| Compound | Symmetry | Functional | Result |
|---|---|---|---|
| CuCdF₄ | #140 | r2SCAN+U | NN Cu–F separation 1.90 angstrom; NN Cd–F separation 2.32 angstrom |
| K₅AgO | #15 | r2SCAN | NN K–O separation 2.60 angstrom; NN K–Ag separation 3.44 angstrom |